According to DFT (r2SCAN), Sc2Se3 in Fddd has a volume of 24.2 Å³ per atom.
According to HSE06@PBE, a two-dimensional (2D) nanosheet of Al2TeSe has a calculated energy gap of 2.55 eV.
According to r2SCAN+rVV10, IrSbBr6 in C2, no. 5 has an electron effective mass along an axis tilted 9 degrees from [101] of 0.78 m₀, an electron effective mass m_e* along the b direction of 3.2 m₀ and an electron effective mass along an axis tilted 7 degrees from [10−1] of 3.7 m₀.
According to DFT (r2SCAN), LaBiPuO2 in I4mm, no. 107 has an absolute value of the spin moment μ_S at the Pu site (SOC included) of 4.09 Bohr magnetons.
According to r2SCAN+rVV10 with HSE06 band edges, Cmcm Zr3AlN(001) on P4mm PbTiO3(100) (remark: this method failed a lab check: a barrier's change between two metals on one substrate) has a barrier height Φ_Bn of 0.32 eV and a barrier height Φ_Bp of 2.53 eV.
At the r2SCAN+rVV10 level, Sr2SnI6 in C2/m, no. 12 shows an enthalpy of formation of -1.73 eV atom⁻¹.
At the DFT (r2SCAN) level, BaPt2Ge2 in Cmcm, no. 63 shows a n(Ba 5p) per atom summed over filled states of 6.0, a centroid of the occupied Ba 5p PDOS (E_F = 0) of -13.84 eV, a n(Pt 5d) per atom summed over filled states of 9.0, a centroid of the occupied Pt 5d PDOS (E_F = 0) of -3.70 eV, a n(Ge 4s) per atom summed over filled states of 1.6 and a centroid of the occupied Ge 4s PDOS (E_F = 0) of -8.59 eV.
At the r2SCAN+rVV10 level, RbCu2TaTe4 in Ama2 shows an energy above the convex hull of 0.0 meV atom⁻¹, a cohesive energy of the solid of 3.96 eV atom⁻¹, a density of 6.08 g/cm3 and a DFT+SOC formation energy of -0.523 eV atom⁻¹.
According to r2SCAN+rVV10 with HSE06 band edges, a Te vacancy in Te2O3F2 in P-1, no. 2 (Wyckoff position 2i (0.12, 0.4, 0.22)) has an unpaired-electron count n_unp at a net charge of +2 of 0.00, an unpaired-electron count n_unp at a net charge of 0 of 2, an unpaired-electron count n_unp at a net charge of -3 of 1 and an unpaired-electron count n_unp at a net charge of -4 of 0.00.
At the DFT (r2SCAN) level, Ba3Zn2Ga4 in C2/m, no. 12 shows a compression modulus of 38 GPa.
At the DFT (r2SCAN) level, Ag14ZnSb in Amm2, no. 38 shows an average QTAIM charge of Ag of -0.02 e, an average QTAIM charge of Zn of 0.28 e and an average QTAIM charge of Sb of 0.02 e.
According to DFT (r2SCAN), the (10-1) surface of RbVO2(SeO4)·3H2O in P21 (ending in half a plane of Rb2O2 over H) has a shift of the outer O atoms toward the vacuum, relative to the slab midplane of -0.02 Å and a shift of the outer Rb atoms toward the vacuum, relative to the slab midplane of -0.19 Å.
According to PBEsol, with the gap widened to HSE06's, CsErO2 in P63/mmc (remark: 4f levels left out) has an optical dielectric constant ε_∞ with the gap opened to match HSE06 of 3.8 and a static dielectric constant with the band gap corrected to the HSE06 value of 21.6.
According to DFT (r2SCAN), ZnVTeO6 in C2/c, no. 15 has a CBM effective mass of 2.90 m₀.
According to r2SCAN+U, GaV2O4 in I41/amd has a shear modulus of 72 GPa and a tensile modulus of 192 GPa.
According to DFT (r2SCAN), ZrTi2O6 in Cm, no. 8 has an elastic stiffness constant C44 of 53.9 GPa, an elastic stiffness constant C55 of 94.2 GPa, an elastic stiffness constant C66 of 41.3 GPa, an elastic stiffness constant C15 of 13.5 GPa, an elastic stiffness constant C25 of -16.3 GPa and an elastic stiffness constant C35 of -33.9 GPa.
According to hybrid DFT (HSE06), Ga on Si's site next to Si on C's site in 4H-SiC in P63mc (remark: Ga_Si–Si_C(+5) can rearrange into a lower defect; Ga_Si–Si_C(+5) may not be converged; Ga_Si–Si_C can rearrange into a lower defect) has a metastable transition level (5+/4+) above E_v of 0.51 eV and a metastable transition level (5+/4+) below E_c of 2.63 eV.
According to PBEsol0+SOC, CsRbCd2P2 in P4mm, no. 99 has a lowest zone-center optical phonon frequency (negative if imaginary) of 63.80 cm-1.
At the DFT (r2SCAN) level, LaIrIn4 in Pmma, no. 51 shows a DOS(E_F) (with SOC) of 0.29 per eV per atom.
According to AFQMC, SrSe2 in C2/c, no. 15 has a cohesive energy of the solid of 3.849 eV atom⁻¹.
At the hybrid DFT (HSE06) level, K2NaNpO4 in P2/m, no. 10 shows a calculated energy gap of 3.31 eV.
According to r2SCAN with HSE06's shift, non-crystalline As12Se31S57 (remark: a learned potential made the glass; this method failed a lab check: Tauc gap, between like materials) has a calculated Tauc gap of 1.903 eV.
At the DFT (r2SCAN) level, ZrTa2Ru in Immm, no. 71 shows an elastic stiffness constant C11 of 341 GPa, an elastic stiffness constant C12 of 154 GPa, an elastic stiffness constant C13 of 105 GPa, an elastic stiffness constant C22 of 340 GPa, an elastic stiffness constant C23 of 133 GPa and an elastic stiffness constant C33 of 308 GPa.
According to hybrid DFT (HSE06), chalcopyrite NaPN2 in I-42d, no. 122 has a calculated minimum direct band gap of 6.33 eV and a calculated E_g^SOC of 6.16 eV.